Calculated properties

| Crystal | Space group | System | Functional | Remark | Result |
|---|---|---|---|---|---|
| VNi2Ga | No. 139 | (100) surface, 5.9 Å thick layer | PBEsol+DMFT | - | computed band gap E_g 0.00 eV |
| Sc2SnTe | No. 160 | - | PBEsol | without LO-TO splitting | highest optical phonon frequency at Γ 221 cm^-1 |
| ordered Ba0.5Ca0.5Ag2 | No. 191 | - | r2SCAN | - | Ca quadrupolar coupling constant C_Q (absolute value) 1.39 MHz; max. NQR freq. (Ca) 0.297 MHz; main component V_zz of the EFG tensor at Ag 6.11 ×10²¹ V/m²; electric field gradient asymmetry η at the silver nucleus 0.00 |
| InAlBSb3 | Pmn21 | - | PBEsol | - | lowest zone-center optical phonon frequency (negative if imaginary) 30.71 cm^-1 |
| Au2Cu13 | No. 2 | (100) surface, 10.7 Å thick layer | PBEsol | - | density of states within about 0.2 eV of the Fermi energy 0.289 states/eV per atom |
| Cu2SiO3 | No. 36 | holes | r2SCAN + spin-orbit coupling | - | thermopower at 600 K for a doping level of 1e+18 cm⁻³ 774 μV K⁻¹; thermopower at 600 K for a doping level of 1e+19 cm⁻³ 576 μV K⁻¹; thermopower at 600 K for a doping level of 1e+20 cm⁻³ 381 μV K⁻¹; thermopower at 600 K for a doping level of 1e+21 cm⁻³ 206 μV K⁻¹ |
| Ce2CdZnAs2O2 | No. 115 | - | r2SCAN | - | E_above_hull 18 meV atom⁻¹; cohesion energy 4.71 eV per atom; volumetric mass density 6.82 g/cm^3 |
| K3SmGa3B12S12I | No. 182 | - | r2SCAN | - | nearest-neighbour B–B distance 1.76 Å; nearest-neighbour B–S distance 1.85 Å; nearest-neighbour Ga–S distance 2.24 Å; nearest-neighbour Sm–S distance 2.84 Å; nearest-neighbour K–S distance 3.28 Å; nearest-neighbour K–I distance 3.66 Å |